DFT results

Formula, Symmetry, Method, Magnetic moment [μB per formula unit]
Ca3Si4, C2/c, r2SCAN, 0.00